DFT results

thenardite (Na2SO4) by r2SCAN shifted to the HSE06 gap → onset of direct absorption at 1 per μm 8.43 eV, calculated onset above band gap 1.32 eV, onset of direct absorption at 10 per μm 9.20 eV, direct absorption at 589 nm 0.00 per μm, efficiency of an ideal solar cell 0.5 μm thick by direct absorption 0.0 %
V3In2Sn5 (space group Cmmm) by DFT (r2SCAN) → density 7.21 g/cm³, energy above competing phases 36 meV/atom, cohesive energy 3.56 eV/atom, states at Fermi level 0.41 per eV per atom
NaFeS3 (space group No. 148), +1% biaxial strain in the (0001) plane by hybrid DFT (HSE06) → energy relative to the unstrained cell 1.765 meV/atom, mean in-plane stress, positive in tension 1.454 GPa
film of TiAl3 (101) [I4/mmm] on CaMgC2O6 (10-14) [R-3] by r2SCAN+rVV10 → shortest distance across 1.92 Å, interface dipole 1.30 eV
η-Hf3N2 (space group No. 166) by DFT (r2SCAN) → plasma frequency 3.56 eV, rms Fermi velocity 5.22 ×10⁵ m/s, resistivity times mean free path 20.8 ×10⁻¹⁶ Ω m², lowest plasma frequency 3.22 eV, highest plasma frequency 4.15 eV, resistivity times mean free path along best axis 16.9 ×10⁻¹⁶ Ω m²
film of LaPd3 (110) [Pm-3m] on Cr3C2 (001) [Pnma] by r2SCAN+rVV10 → work of separation 3.46 J/m², shortest distance across 2.24 Å, contact potential -0.63 eV
stillwellite-type NdSiBO5 (space group No. 144) by DFT (r2SCAN) → electron effective mass 2.40 m_e
Ca2CuGa6 (space group No. 164) by DFT (r2SCAN) → field gradient Vzz (Ca) 1.17 ×10²¹ V/m², field gradient's asymmetry (Ca) 0.00, quadrupole coupling size (Ca) 1.16 MHz, highest NQR line (Ca) 0.248 MHz, field gradient Vzz (Cu) -0.71 ×10²¹ V/m², field gradient's asymmetry (Cu) 0.00
Sr2Cd2SbAsF2 (space group No. 99) by r2SCAN+rVV10 → magnetic moment 0.00 μB/atom
DyWO4Br (space group P-1) by r2SCAN shifted to the HSE06 gap → refractive index at 589 nm (at 13° from b) 1.94, refractive index at 589 nm (at 17° from a) 2.01, refractive index at 589 nm (perpendicular to the ab plane) 2.05
BiPaTe4 (space group No. 10) by r2SCAN+rVV10 → energy above hull 46 meV/atom, cohesive energy 3.86 eV/atom, density 6.99 g/cm³, formation energy with spin-orbit coupling -0.601 eV/atom
inverse perovskite Ca3TlN by DFT (r2SCAN) → reflectance (450 nm) 16 %, reflectance (550 nm) 28 %, reflectance (633 nm) 27 %, reflectance (650 nm) 26 %